formula & space group & case & theory & remark & result \\
\hline
(010) triclinic BaCr$_2$(P$_2$O$_7$)$_2$ surface & No. 2 & terminated by half a layer of Ba over O, from the bulk band edges & HSE & - & E$_{vac}$ − E$_{CBM}$ 2.16 eV \\
monoclinic HfO$_2$ & - & substitutional aluminum impurity at the hafnium site next to a substitutional lutetium impurity at the hafnium site & HSE & the host may rearrange around Al_Hf–Lu_Hf(0) & pair binding energy (energy released on pairing) for Al$_\text{Hf}$[0] + Lu$_\text{Hf}$[0] -> (Al$_\text{Hf}$-Lu$_\text{Hf}$)[0] 1.25 eV \\
(100) monoclinic Be$_2$Si$_2$As$_3$P surface & No. 5 & terminated by half a layer of As over BeSi, from the bulk band edges & r²SCAN & - & surface ionization potential 5.69 eV \\
monoclinic In$_3$GaAl$_4$As$_8$ & No. 6 & - & GGA-PBEsol & doubtful & low-frequency dielectric constant 14.2 \\